First-principles data

Within BEEF-vdW against the same mixture, nickel digermanide (NiGe2) (Cmce, no. 64) (compare: mixture) is found to have an energy in BEEF-vdW above the mixture of its competing phases of 59 meV per atom.